DFT-r2SCAN gives monoclinic RaAuO$_2$ in C2/m an E_above_hull of 35 meV atom⁻¹, a cohesive energy (E$_{coh}$) of 4.17 eV atom⁻¹, a density ρ of 9.82 g/cm3 and a SOC-corrected formation energy of -1.541 eV atom⁻¹. r²SCAN with HSE06 band edges gives Ga on Ca's site in BaCaGa4O8 in Imm2 (in the growth that favours it most) a formation energy at the VBM for charge state +1 of -1.43 eV, a formation energy at the VBM for charge state 0 of 2.67 eV and a formation energy at the VBM for charge state -1 of 6.52 eV. r²SCAN+rVV10 with HSE06 band edges gives Cd(0001) on top of PbO(001) a Schottky barrier height for electrons of 0.77 eV. DFT-r2SCAN predicts that C15 ThMg$_2$ has an interband ε$_2$ at 0.5 eV of 117, an interband ε$_2$ at 0.75 eV of 83, an interband ε$_2$ at 1 eV of 38, an interband ε$_2$ at 1.25 eV of 37, an interband ε$_2$ at 1.5 eV of 35 and an interband ε$_2$ at 2 eV of 30. DFT-r2SCAN gives tetragonal YRu$_4$Sn$_6$ in I$\bar{4}$2m a mean Y on-site force constant of 51 N/m, a mean Ru on-site force constant of 212 N/m and a mean Sn on-site force constant of 147 N/m. SG4 predicts that a neutral Sc vacancy in Sc2Rh5AlB2 in P4/mbm (40-atom cell, from the pure elements) (remark: doubtful: it includes the strain energy of another functional's geometry) has an energy of formation of 4.4 eV. DFT-r2SCAN gives orthorhombic Zr$_3$CuC in Cmcm a ρ(300 K) for 8 nm × 8 nm wire (r2SCAN, SOC-corrected where applicable) of 54.9 μΩ-cm, a Drude scattering time τ at 300 K of 13.93 fs, an electrical resistivity due to phonon scattering at 77 K in the Ziman approximation, using r2SCAN with any correction for spin-orbit interaction of 6.27 μΩ-cm, a Drude plasma frequency calculated with r2SCAN of 2.85 eV, a temperature coefficient of the phonon-limited resistivity at 300 K (r2SCAN, with any spin-orbit correction) of 0.378 % per K and a resistivity along the most resistive direction divided by that along the least resistive (r²SCAN, any spin-orbit correction included) of 1.25. DFT-r2SCAN gives orthorhombic LaAu$_5$Ge$_2$ in Immm a density ρ of 13 g/cm3. HSE06 + SOC predicts that electrons in Ba4MgSi2N6 in Fddd has a Seebeck coefficient S at T = 600 K and doping concentration 1e+18 cm⁻³ of -624 μV K⁻¹, a Seebeck coefficient S at T = 600 K and doping concentration 1e+19 cm⁻³ of -426 μV K⁻¹, a Seebeck coefficient S at T = 600 K and doping concentration 1e+20 cm⁻³ of -233 μV K⁻¹ and a Seebeck coefficient S at T = 600 K and doping concentration 1e+21 cm⁻³ of -73 μV K⁻¹. DFT-r2SCAN gives ThCr2Si2-type YIr$_2$Si$_2$ a density ρ of 10.73 g/cm3, an E$_{hull}$ (compound itself excluded from the hull) of -95 meV atom⁻¹, a cohesive energy (E$_{coh}$) of 6.72 eV atom⁻¹ and a density of states at the Fermi energy of 0.35 per eV per atom. r²SCAN+rVV10 predicts that Ba6TeSe2S3 in C2/m has a hole mass along the b-axis of 0.37 m_e, a c-axis hole effective mass of 0.90 m_e and a m$_h$* (⊥ bc plane) of 11 m_e. PBEsol+DMFT at 600 K predicts that cubic MnN in F$\bar{4}$3m has a relative DMFT spectral weight of the magnetic ions at the poorer gap edge (taken as 0 for no gap or a gap set by a wide band) of 0.00 %. DFT-r2SCAN predicts that monoclinic SrCa$_5$S$_6$ in C2/m has a hole mass along the b-axis of 0.89 m_e and a hole mass m$_h$ (⊥ to that direction) of 0.90 m_e. r²SCAN+rVV10 gives an iron substitutional on tantalum (Fe$_{\mathrm{Ta}}$) (next to 5 Se and 1 Te) in monoclinic ordered TaWSe$_{3.5}$Te$_{0.5}$ in Pm (1-in-4 replacement) an electronic DOS in a window of about ±0.4 eV centered on the Fermi energy of 0.276 states/eV per atom and a maximum local spin moment of 2.603 μB. r²SCAN+U predicts that triclinic Cs$_4$Co$_3$F$_{10}$ in P$\bar{1}$ has an average atomic basin volume of cesium from Bader analysis of 33.8 Å³, an average atomic basin volume of cobalt from Bader analysis of 9.2 Å³ and an average atomic basin volume of fluorine from Bader analysis of 14.8 Å³. r²SCAN+U gives monoclinic Mn$_4$SnO$_8$ in C2/m a bulk/shear modulus ratio of 1.44, a longitudinal wave velocity of 5.45 km/s, a shear sound velocity of 3.27 km/s, a Debye velocity of 3.62 km/s, a Debye temperature of 468 K and a minimum lattice thermal conductivity κ$_{min}$ of 1.3 W m⁻¹ K⁻¹. DFT-PBEsol gives orthorhombic Fe$_5$Ga in Cmmm a lowest zone-center optical phonon frequency (negative if imaginary) of 99.32 cm^-1. DFT-r2SCAN gives orthorhombic La$_2$Al$_2$GeS$_8$ in Cmc2$_1$ (temperature: 600 K) a median phonon MFP for thermal transport of 23 nm, a v$_{median}$ of heat-carrying phonons of 2.4 km/s and a median lifetime of the phonons responsible for heat conduction of 7.0 ps. r²SCAN+rVV10 predicts that Fe2P-type BaI$_2$ (temperature: 300 K) has a median phonon MFP for thermal transport of 3.0 nm, a v$_{median}$ of heat-carrying phonons of 1.2 km/s and a median lifetime of the phonons responsible for heat conduction of 2.4 ps. r²SCAN+rVV10 gives Pt(111) on top of SnO$_2$(100) (remark: this method failed a lab check: a work of adhesion's change between two substrates) an ideal work of separation of 1.39 J/m², a work of adhesion W$_{ad}$ (at most 2γ_metal) of 1.39 J/m² and a wetting angle of 110 °. DFT-r2SCAN gives SrMgInAl2 in Imm2 a plasma frequency of 4.22 eV, an RMS Fermi velocity of 8.34 ×10⁵ m/s, a ρ·λ of 23.9 ×10⁻¹⁶ Ω m², a ħω_p,min of 2.79 eV, a maximum plasma frequency of 4.86 eV and a product of resistivity and electron mean free path along the most favourable axis of 18.4 ×10⁻¹⁶ Ω m². DFT-r2SCAN gives Cr3W6Re2 in C2/m a mean distance d$_{avg}$ of the 14 nearest atoms from the Re site of 2.840 Å. r²SCAN+rVV10 predicts that tetragonal RaSr$_3$Cl$_8$ in I4/mmm has an E_above_hull of 25 meV atom⁻¹, a cohesive energy (E$_{coh}$) of 4.42 eV atom⁻¹, a density ρ of 3.60 g/cm3 and a SOC-corrected formation energy of -2.916 eV atom⁻¹. DFT-r2SCAN gives tetragonal CeThPt$_6$ in P4/mmm a plasma frequency of 2.98 eV, an RMS Fermi velocity of 2.69 ×10⁵ m/s, a ρ·λ of 33.3 ×10⁻¹⁶ Ω m², a ħω_p,min of 2.85 eV, a maximum plasma frequency of 3.05 eV and a product of resistivity and electron mean free path along the most favourable axis of 29.7 ×10⁻¹⁶ Ω m².